LaAu2 (P6/mmm)
functional: DFT (r2SCAN)
bulk modulus K: 84 GPa

monoclinic Ca₂Sb₂S₅ (P2₁/c), free carriers (electrons)
functional: r2SCAN + SOC
Seebeck coefficient α for a doping density of 1e+18/cm³ at 300 K: -551 uV/K
Seebeck coefficient α for a doping density of 1e+19/cm³ at 300 K: -353 uV/K
Seebeck coefficient α for a doping density of 1e+20/cm³ at 300 K: -161 uV/K
Seebeck coefficient α for a doping density of 1e+21/cm³ at 300 K: -13 uV/K

orthorhombic FeGdO₃
functional: HSE06+D3
modulus of elasticity in shear (isotropic): 93.9 GPa
Young's modulus (isotropic average): 244 GPa
Poisson coefficient ν in the isotropic approximation: 0.299
elastic stiffness coefficient c11: 311 GPa
elastic stiffness coefficient c12: 148 GPa
elastic stiffness coefficient c13: 153 GPa

cubic intermetallic TiCoRuSn (F4̄3m)
functional: DFT (r2SCAN)
largest on-site spin moment (sphere-integrated): 1.44 μB

wurtzite AlN, defect pair of a Ga-on-Al substitution and a missing N atom
functional: hybrid DFT (HSE06)
net magnetic moment of the defect with charge +3: 0 μB
net magnetic moment of the defect with charge +2: 1 μB
net magnetic moment of the defect with charge +1: 0 μB
net magnetic moment of the defect with charge 0: 1 μB
net magnetic moment of the defect with charge -1: 0 μB
net magnetic moment of the defect with charge -2: 1 μB

monoclinic potassium iron platinum oxide (KFePt₃O₈) (Cm)
functional: r2SCAN shifted to the HSE06 gap
n_∞: 2.47
ε_inf: 6.10
RI at 589 nm: 2.62
Δn (long-wavelength limit): 0.206
birefringence (λ = 589 nm): 0.229
ν_d: 11

monoclinic C₁₆H₁₅BrN₂O₂ (Cc)
functional: r2SCAN+rVV10 shifted to the HSE06 gap
theoretical excess of the optical onset over the energy gap: 0.00 eV
absorption threshold for vertical transitions at α = 10 μm⁻¹: 2.57 eV
α_dir(589 nm): 0.00 per μm
photovoltaic efficiency limit of a 0.5 μm film from direct optical transitions: 19.4 %

full-Heusler MnRu₂Ge
functional: DFT (r2SCAN)
first moment of the normalized ruthenium partial phonon density of states: 171 cm⁻¹
first moment of the normalized manganese partial phonon density of states: 242 cm⁻¹
first moment of the normalized germanium partial phonon density of states: 190 cm⁻¹

monoclinic intermetallic Sr₈NiZn₂ (C2/m)
functional: r2SCAN+rVV10
log-log slope of magnetic moment versus volume: -0.35
incompressibility K: 14.5 GPa

monoclinic strontium phosphide (Sr₃P₁₄) (P2₁/c), (110) face
functional: DFT (r2SCAN)
specific surface energy: 0.34 J/m²

hexagonal ordered CdSe₀.₂S₀.₈ (P6₃mc), without spin polarization
functional: r2SCAN+rVV10
heat of formation: -0.77 eV per atom

Hf2Fe3Co (R-3m)
functional: DFT (r2SCAN)
heat of formation: -0.26 eV per atom

tetragonal intermetallic AgSn₄ (P4/nbm)
functional: DFT (r2SCAN)
cell volume per atom: 25.9 Å^3/atom

triclinic BiSn₁₂Cd₆Mg₆P₂₃(12̄0) slab (P1)
functional: DFT (r2SCAN)
specific surface energy: 0.72 J/m²

VNi6Pd (P4/mmm)
functional: DFT (r2SCAN)
remark: metallic, and in good metals electrons carry most of the heat
K/G: 2.56
speed of sound (longitudinal): 5.92 km s⁻¹
transverse sound velocity: 3.00 km s⁻¹
Debye velocity: 3.36 km s⁻¹
Debye temperature (Θ_D): 446 K
minimum lattice thermal conductivity κ_min: 1.3 W/m-K

triclinic lithium copper tungsten oxide (Li₂CuW₂O₈) (P1̄)
functional: r2SCAN+U
reaction energy for O₂ evolution: 3.53 eV per molecule
mass loss as O₂ in the first decomposition step: 2.8 %